First-principles data

* rhombohedral Hg₅SSeTe₃ (R3m, #160): SCAN+rVV10 volume of the conventional unit cell (hexagonal axes) 933.7 Å³, number of atoms in the cell 30
* tetragonal CaB₂C₂ (I4/mcm, #140): HSE06 hybrid DFT cell volume (Z = 4) 211.2 Å³
* MgV2Se4 (Cm): r2SCAN+rVV10 volume of the conventional unit cell 282.2 Å³, number of atoms in the cell 14, volume per atom 20.16 Å³
* C22H12S4 (P-1): r2SCAN+D3(BJ) (remark: doubtful: the cell isn't fully relaxed) volume of the unit cell 818.0 Å³, number of formula units Z 2
* orthorhombic Y₄CoN₅ (Immm, #71): r2SCAN meta-GGA unit cell volume (20 atoms) 267.6 Å³
* trigonal MoSnS₂Se₂ (P3m1, #156): rev-vdW-DF2 cell volume V (12 atoms) 260.2 Å³
* BaGeF6 (R-3m): DFT (PBE) unit cell volume (hexagonal axes) 351.4 Å³, number of formula units Z 3
* GaAl3O6 (R3): DFT-LDA unit cell volume (hexagonal axes) 257.6 Å³, number of atoms in the cell 30
* SrGa2Te4 (I422): r2SCAN meta-GGA volume of the unit cell (Z = 2) 470.7 Å³
* ReSeTe (P-6m2): PBE+D3(BJ) cell volume V (Z = 2) 130.0 Å³
* vacancy-ordered double perovskite Cs₂RuBr₆: DFT (PBEsol) volume of the unit cell 1167 Å³, number of atoms in the cell 36
* trigonal Pt₃VSe₂Te₆ (P3m1, #156): r2SCAN+rVV10 cell volume V (12 atoms) 297.4 Å³
* orthorhombic CuIr₃ (Cmmm, #65): BEEF-vdW cell volume V 113.9 Å³, number of atoms in the cell 8
* monoclinic Pb₈Tb₁₈TiI₁₈ (Cm, #8): r2SCAN+rVV10 unit cell volume (Z = 2) 3167 Å³, volume per atom 35.19 Å³
* monoclinic Pb₂Si₅Ge₃O₁₈ (Pm, #6): MACE-MPA-0 (machine-learned potential) unit cell volume 365.4 Å³, number of formula units Z 1, volume per atom 13.05 Å³
* Ti6InBi (Pm-3): r2SCAN meta-GGA unit cell volume 149.6 Å³, number of atoms in the cell 8, volume per atom 18.70 Å³
* orthorhombic ScGe (Cmcm, #63): r2SCAN meta-GGA volume of the unit cell 152.5 Å³, number of atoms in the cell 8
* SrIr2Zn (R-3m): r2SCAN meta-GGA volume of the conventional unit cell (hexagonal axes) 273.5 Å³, number of formula units Z 3
* Co2Pt2NiAl (P4mm): r2SCAN meta-GGA unit cell volume 76.38 Å³, number of formula units Z 1, volume per atom 12.73 Å³
* Mn3Ir4 (Cmmm): r2SCAN meta-GGA volume of the unit cell (28 atoms) 383.6 Å³, volume per atom 13.70 Å³
* orthorhombic Ta₃W (Immm, #71): EAM (force field) unit cell volume (Z = 2) 139.1 Å³
* HfTi3N4 (Cmmm): r2SCAN meta-GGA volume of the unit cell 161.6 Å³, number of atoms in the cell 16, volume per atom 10.10 Å³
* monoclinic LaCN (C2/m, #12): MACE-MPA-0 (machine-learned potential) cell volume V 201.2 Å³, number of formula units Z 4
* Na2CdGe2S6 (Cc): revPBE+D3 volume of the conventional unit cell 1015 Å³, number of formula units Z 4
* rhombohedral Ti₄TaP₅ (R-3m, #166): r2SCAN meta-GGA unit cell volume (hexagonal axes, 30 atoms) 470.7 Å³
* tetragonal MgCo₂P₂ (I4/mmm, #139): r2SCAN+rVV10 cell volume V 126.0 Å³, number of atoms in the cell 10
* trigonal TiReS₂Se₂ (P3m1, #156): DFT-LDA unit-cell volume (6 atoms) 109.7 Å³
* monoclinic Hf₂Ti₄AuSb (Pm, #6): HSE06 hybrid DFT volume of the unit cell (Z = 1) 146.2 Å³, volume per atom 18.28 Å³
* MgAuZn2 (Fm-3m): DFT (PBEsol) unit cell volume 247.9 Å³, number of formula units Z 4
* Sc2Au2Zn3 (C2/m): r2SCAN meta-GGA cell volume V 246.4 Å³, number of atoms in the cell 14
* cubic Mn₂FePb (F-43m, #216): r2SCAN meta-GGA (remark: not the ground state) volume of the conventional unit cell (Z = 4) 266.2 Å³
* tetragonal K₃AgSn₃Se₈ (P4/nbm, #125): r2SCAN+rVV10 cell volume 875.7 Å³, number of atoms in the cell 30